DFT results

Compound; Space group; Functional; Remark; Mean linear thermal expansion coefficient at 300 K [10⁻⁶/K]; Mean Grüneisen parameter at 300 K; Heat capacity at constant pressure at 300 K [J/(mol K)]; Entropy at 298.15 K [J/(mol K)]; observed
δ-InNi; -; r2SCAN meta-GGA; -; 17.32; 2.659; 50.76; 77.82; -
silicon ditelluride (SiTe2); I-42d; DFT (PBEsol); -; 10.14; 0.419; 69.42; 123.45; -
elemental iron (Fe); Fm-3m; DFT (PBEsol); doubtful; 8.939; 2.147; 24.20; 26.00; "Fe (Im-3m): Grüneisen parameter = 1.6 (derived from expansion, compressibility and heat capacity), heat capacity = 25 J/(mol K); Fe (bcc, Im-3m): linear thermal expansion coefficient = 11.8 10⁻⁶/K (293 to 313 K); Fe (α, Im-3m): standard entropy = 27.28 J/(mol K) (298 K)"
SrBa2Si6; R-3; PET-OMAD-S (machine-learned potential); -; 8.209; 0.792; 205.47; 280.80; -